| Crystal | Symmetry | Case | Functional | Remark | Result | measured |
|---|---|---|---|---|---|---|
| LiO6TaW | R3, no. 146 | - | r²SCAN, for one domain at 0 K | - | magnitude of d_33 along [001] 9.5 pC/N | - |
| monoclinic SrBiO3 (10-1) on a tetragonal GeO2 (110) substrate | - | - | r²SCAN+rVV10 with HSE06 band edges | - | valence band offset (SrBiO3 relative to GeO2) 2.02 eV; conduction band offset (SrBiO3 relative to GeO2) -0.64 eV | - |
| F6IrRb | R-3m, no. 166 | - | DFT (r2SCAN) | - | average volume per atom 16.3 Å3/atom | - |
| zinc-blende BP | - | - | DFT (r2SCAN) | - | formation energy relative to the convex hull 0.0 meV/atom; cohesive energy per atom 5.27 eV per atom; density 2.97 g/cm³ | cohesive energy = 229 kcal/mol (four-coordinate structure), density = 2.97 g/cm³ (cubic, theoretical density) |
| Al2BaO14P4 | P-1, no. 2 | O self-interstitial | r²SCAN with HSE06 band edges | - | number of unpaired electrons (q = +1) 1; number of unpaired electrons (q = 0) 0.00; number of unpaired electrons (q = -1) 1; number of unpaired electrons (q = -2) 0.00 | - |
| Ra2Se4U | Pbam, no. 55 | - | r²SCAN+rVV10 | - | magnetic moment 0.00 μB/atom | - |
| C4H20N4O6P2Zn | P21/c, no. 14 | - | r²SCAN+rVV10 | - | electron effective mass for density of states calculations 1.3 m_0; effective density of states for electrons at T = 300 K 3.7e+19 cm⁻³; energy separation to the next conduction band 0.15 eV; effective hole mass 3.0 m_0; m_h* (DOS) 5.2 m_0; N_v at 300 K 3e+20 cm⁻³ | - |
| Au2CoSn | P4/mmm, no. 123 | - | HSEsol | doubtful: the run may have ended in a false, metastable or unconverged electronic or spin state | magnetic moment 0.57 μB/atom | - |